* cesium lanthanum rhodium arsenide (CsLaRh₄As₄) [P4mm, tetragonal]: r2SCAN+rVV10 unit-cell volume 214.3 Å³, number of atoms in the cell 10, volume per atom 21.43 Å³
* potassium gallium hydride (K₃GaH₆) [Fm3̄m, cubic]: SG4 unit-cell volume (40 atoms) 607.2 Å³
* intermetallic TaMnRh₂ [P4/mmm, tetragonal]: DFT-r2SCAN (remark: doubtful: it relaxed to a cell whose proportions differ from the given one's by over 8%) unit-cell volume (4 atoms) 59.23 Å³
* RbBrF₂ [P6₃/mmc, hexagonal]: DFT (LDA) unit-cell volume (8 atoms) 195.8 Å³
* Cd₃Hg₂S₂Te₃ [Imm2, orthorhombic]: PET-MAD-S 1.6+D3(BJ) (machine-learned potential) unit-cell volume 609.9 Å³, number of atoms in the cell 20, volume per atom 30.49 Å³
* barium lutetium bismuth oxide (Ba₂LuBiO₆) [C2/m, monoclinic]: PBEsol+D3(BJ) unit-cell volume (20 atoms) 304.0 Å³
* ordered In₁.₅Ga₀.₅S₃ [R3, rhombohedral]: vdW-DF-cx unit-cell volume (hexagonal axes, 30 atoms) 647.6 Å³, volume per atom 21.59 Å³
* lanthanum rhodium carbide (La₆Rh₂C) [P2₁/c, monoclinic]: DFT-r2SCAN unit-cell volume (18 atoms) 509.0 Å³